DFT results

Crystal	Space group	System	Functional	Remark	Result	experiment
Rb3AlSb2	Ibam	-	HSE06 hybrid DFT	-	computed band-gap energy 1.2 eV	-
Hg2ZnSeTe2	P3m1, No. 156	at 2 GPa	r2SCAN meta-GGA	-	volumetric change -4.040 %	-
plutonium trifluoride	P63/mmc, No. 194	+0.8% uniaxial strain along [11-20]	DFT (PBEsol)	-	a-axis lattice constant 4.065 Å; c-axis length 7.105 Å; crystal density 9.774 g/cm3; mean nearest-neighbour (NN) spacing 2.340 Å; shortest F–X distance (X in the first shell) 2.337 Å; longest F–X distance (X = first-shell neighbor) 2.663 Å	unstrained PuF3 (P63/mmc): a = 4.095, c = 7.255 Å, density = 9.488 g/cm³
RuAsSe	P21, No. 4	-	HSE06 hybrid DFT	-	computed band-gap energy 1.7 eV	-
Fe4Co3Pt2	Imm2, No. 44	-	DFT (PBEsol)	-	enthalpy of formation 0.0 eV per atom	-
film of tetragonal CaGeN2(001) on monoclinic As2Te3(001)	-	-	r2SCAN+rVV10	-	interface separation energy 1.06 J m⁻²; shortest distance across the interface 1.80 Å; interface dipole barrier 0.13 eV	-
Sn3(P2O7)2	P21/c	at 600 K	r2SCAN meta-GGA	-	lattice thermal conductivity (κ_l) along [100] 0.93 W m⁻¹ K⁻¹; κ_ph ∥ b 0.85 W m⁻¹ K⁻¹; κ_L,c 0.95 W m⁻¹ K⁻¹	-
Nb4TaC5	I4/m	on the lattice of Hf4TaC5	HISS	-	near-Fermi-level density of states (DOS, window half-width ≈ 0.2 eV) 0.306 states/eV per atom	-
alpha-Si3N4	P31c	V on Si's site, site 6c at 0.08 0.51 0	r2SCAN with HSE06 band edges	-	ZPL energy for electron capture by the 0 charge state 3.08 eV; relaxation energy for electron capture in charge state 0 0.67 eV; average phonon energy for electron capture in charge state 0 108 meV; S (Huang–Rhys, lower bound) for e⁻ capture at q = 0 6.2; classical nonradiative multiphonon (NMP) barrier for electron capture in charge state 0 2.18 eV; free-to-bound emission peak (radiative electron capture, initial q = 0) 2.41 eV	-
yttrium sulfide fluoride	P4/nmm, No. 129	-	TPSS	doubtful: it includes the strain energy of another functional's geometry	enthalpy of formation -2.7 eV per atom	-
Y6BiAs3P2	C2/m, No. 12	-	HSE06 hybrid DFT	-	bandgap calculated with spin–orbit coupling (SOC) 0.00 eV	-
Na4NdHo3Te8	R-3m, No. 166	-	r2SCAN+rVV10	-	electron density-of-states effective mass 1.1 m_e; effective conduction band density of states (300 K) 2.9e+19 per cm³; gap to the next-higher conduction band 0.00 eV; m_h* 0.52 m_e; m_dh* 1.1 m_e; valence band effective density of states N_v at room temperature 2.7e+19 per cm³	-
CdI2-type cobalt dibromide	-	-	r2SCAN+U+rVV10	-	largest sphere-integrated spin magnetic moment 2.66 Bohr magnetons	ordered moment = 2.8 μB (hexagonal, for Co, neutron diffraction)
La4YIn5	P4/mmm, No. 123	-	r2SCAN meta-GGA	-	L* (CIELAB colour) 82; a* (CIELAB colour) -2; b* (CIELAB color) 1; chroma C* 2	-
CsPbCuS2	P2/c, No. 13	-	r2SCAN+rVV10 shifted to the HSE06 gap	-	computed absorption onset energy minus bandgap 0.78 eV; threshold energy for direct absorption of 10 per micrometer 2.80 eV; 589 nm absorption coefficient due to k-conserving transitions 0.26 per μm; η_max of an ideal 0.5 μm thick solar cell (direct transitions only) 11.9 %	-
δ′-strontium metasilicate (10-2) surface	-	top layer O (out of SrO), then Sr (out of SrO) and Si, from the bulk band edges	r2SCAN meta-GGA	-	surface IP 5.6 eV	-